- ScVSbO<sub>6</sub> [C2/c]: r2SCAN+U shifted to the HSE06 gap calculated blueshift of the absorption onset from the bandgap 0.08 eV, lowest photon energy with direct absorption coefficient α<sub>dir</sub> ≥ 10 μm⁻¹ 2.90 eV, α<sub>dir</sub>(589 nm) 0.00 per μm, theoretical maximum power conversion efficiency of a 0.5 μm thick solar cell from direct absorption 6.4 %
- LaCuSe2 [P2/m]: r2SCAN+rVV10 shifted to the HSE06 gap calculated blueshift of the absorption onset from the bandgap 0.24 eV, lowest photon energy with direct absorption coefficient α<sub>dir</sub> ≥ 10 μm⁻¹ 2.49 eV, α<sub>dir</sub>(589 nm) 1.4 per μm, theoretical maximum power conversion efficiency of a 0.5 μm thick solar cell from direct absorption 18.1 %
- CdSe6Br2 [C2/m]: r2SCAN+rVV10 shifted to the HSE06 gap calculated blueshift of the absorption onset from the bandgap 0.15 eV, lowest photon energy with direct absorption coefficient α<sub>dir</sub> ≥ 10 μm⁻¹ 2.69 eV, α<sub>dir</sub>(589 nm) 0.00 per μm, theoretical maximum power conversion efficiency of a 0.5 μm thick solar cell from direct absorption 15.8 %
- Ra<sub>2</sub>BiCmO<sub>6</sub> [C2/m]: r2SCAN shifted to the HSE06 gap calculated blueshift of the absorption onset from the bandgap 0.49 eV, lowest photon energy with direct absorption coefficient α<sub>dir</sub> ≥ 10 μm⁻¹ 2.85 eV, α<sub>dir</sub>(589 nm) 0.00 per μm, theoretical maximum power conversion efficiency of a 0.5 μm thick solar cell from direct absorption 10.0 %
- BaAsSe2 [C2]: r2SCAN+rVV10 shifted to the HSE06 gap calculated blueshift of the absorption onset from the bandgap 0.07 eV, lowest photon energy with direct absorption coefficient α<sub>dir</sub> ≥ 10 μm⁻¹ 2.42 eV, theoretical maximum power conversion efficiency of a 0.5 μm thick solar cell from direct absorption 21.6 %
- LiMnSb [P4/nmm]: r2SCAN shifted to the HSE06 gap calculated blueshift of the absorption onset from the bandgap 0.61 eV, lowest photon energy with direct absorption coefficient α<sub>dir</sub> ≥ 10 μm⁻¹ 2.33 eV, α<sub>dir</sub>(589 nm) 3.4 per μm, theoretical maximum power conversion efficiency of a 0.5 μm thick solar cell from direct absorption 15.3 %
- Cs<sub>4</sub>Ag<sub>2</sub>SbP [Amm2]: r2SCAN+rVV10 shifted to the HSE06 gap calculated blueshift of the absorption onset from the bandgap 0.23 eV, lowest photon energy with direct absorption coefficient α<sub>dir</sub> ≥ 10 μm⁻¹ 2.26 eV, α<sub>dir</sub>(589 nm) 2.9 per μm, theoretical maximum power conversion efficiency of a 0.5 μm thick solar cell from direct absorption 23.0 %
- RbScPuBr<sub>6</sub> [P-31c]: r2SCAN+rVV10 shifted to the HSE06 gap calculated blueshift of the absorption onset from the bandgap 0.05 eV, lowest photon energy with direct absorption coefficient α<sub>dir</sub> ≥ 10 μm⁻¹ 0.86 eV, α<sub>dir</sub>(589 nm) 1.2 per μm, theoretical maximum power conversion efficiency of a 0.5 μm thick solar cell from direct absorption 19.9 %
- NdHoCl<sub>3</sub> [C2/m]: r2SCAN+rVV10 shifted to the HSE06 gap (remark: 4f levels left out) calculated blueshift of the absorption onset from the bandgap 0.13 eV, lowest photon energy with direct absorption coefficient α<sub>dir</sub> ≥ 10 μm⁻¹ 1.42 eV, α<sub>dir</sub>(589 nm) 36 per μm, theoretical maximum power conversion efficiency of a 0.5 μm thick solar cell from direct absorption 28.6 %
- C<sub>28</sub>H<sub>20</sub>N<sub>6</sub> [P-1]: r2SCAN+rVV10 shifted to the HSE06 gap calculated blueshift of the absorption onset from the bandgap 0.16 eV, lowest photon energy with direct absorption coefficient α<sub>dir</sub> ≥ 10 μm⁻¹ 4.16 eV, α<sub>dir</sub>(589 nm) 0.00 per μm, theoretical maximum power conversion efficiency of a 0.5 μm thick solar cell from direct absorption 5.2 %
- La<sub>5</sub>CoRe<sub>3</sub>O<sub>16</sub> [P-1]: r2SCAN+U shifted to the HSE06 gap calculated blueshift of the absorption onset from the bandgap 0.14 eV, lowest photon energy with direct absorption coefficient α<sub>dir</sub> ≥ 10 μm⁻¹ 2.12 eV, α<sub>dir</sub>(589 nm) 8.1 per μm, theoretical maximum power conversion efficiency of a 0.5 μm thick solar cell from direct absorption 26.9 %
- LiCoUS<sub>3</sub> [P2<sub>1</sub>/m]: r2SCAN shifted to the HSE06 gap calculated blueshift of the absorption onset from the bandgap 0.07 eV, lowest photon energy with direct absorption coefficient α<sub>dir</sub> ≥ 10 μm⁻¹ 1.47 eV, α<sub>dir</sub>(589 nm) 26 per μm, theoretical maximum power conversion efficiency of a 0.5 μm thick solar cell from direct absorption 27.8 %
- Ta<sub>2</sub>Ir<sub>2</sub>GaSb [I-42d]: r2SCAN shifted to the HSE06 gap calculated blueshift of the absorption onset from the bandgap 0.47 eV, lowest photon energy with direct absorption coefficient α<sub>dir</sub> ≥ 10 μm⁻¹ 2.44 eV, α<sub>dir</sub>(589 nm) 2.0 per μm, theoretical maximum power conversion efficiency of a 0.5 μm thick solar cell from direct absorption 18.2 %
- Rb<sub>3</sub>LaPu<sub>2</sub>Se<sub>6</sub> [C2/m]: r2SCAN+rVV10 shifted to the HSE06 gap calculated blueshift of the absorption onset from the bandgap 0.48 eV, lowest photon energy with direct absorption coefficient α<sub>dir</sub> ≥ 10 μm⁻¹ 3.67 eV, α<sub>dir</sub>(589 nm) 0.00 per μm, theoretical maximum power conversion efficiency of a 0.5 μm thick solar cell from direct absorption 9.3 %
- Ba<sub>2</sub>CdBiSb [Cmc2<sub>1</sub>]: r2SCAN+rVV10 shifted to the HSE06 gap calculated blueshift of the absorption onset from the bandgap 0.21 eV, lowest photon energy with direct absorption coefficient α<sub>dir</sub> ≥ 10 μm⁻¹ 1.85 eV, α<sub>dir</sub>(589 nm) 18 per μm, theoretical maximum power conversion efficiency of a 0.5 μm thick solar cell from direct absorption 22.0 %
- Ce<sub>3</sub>CrN<sub>6</sub> [Cmc2<sub>1</sub>]: r2SCAN shifted to the HSE06 gap calculated blueshift of the absorption onset from the bandgap 0.06 eV, lowest photon energy with direct absorption coefficient α<sub>dir</sub> ≥ 10 μm⁻¹ 2.56 eV, α<sub>dir</sub>(589 nm) 0.00 per μm, theoretical maximum power conversion efficiency of a 0.5 μm thick solar cell from direct absorption 13.9 %